Simulation summary

Q: What does r2SCAN give for hexagonal HoO₃H₃?
A: The strongest infrared line's intensity is 1320 km/mol, the total infrared intensity is 3008 km/mol and the highest polar longitudinal frequency is 3803 cm-1.